1. AlSAt (Pca21): r²SCAN+rVV10 cell volume V (Z = 4) 383.2 Å³